Simulation summary

With r2SCAN meta-GGA, we obtain for A15 Mo3Si (space group Pm-3n) a net magnetic moment μ of 0.00 μ_B/atom. With r2SCAN meta-GGA, we obtain for Co8HfNb3 (space group R3m) a net magnetic moment μ of 0.97 μ_B/atom.